Computed values

Q: What does vdW-DF3-opt1 give for Sr2Ir2GaSn (P4mm)?
A: The unit-cell volume (6 atoms) is 143.6 Å³.

Task: estimate the DFT (r2SCAN) result for KSn2Ta3O10 (P4/mmm).
Answer: unit-cell volume 233.9 Å³ and number of atoms in the cell 16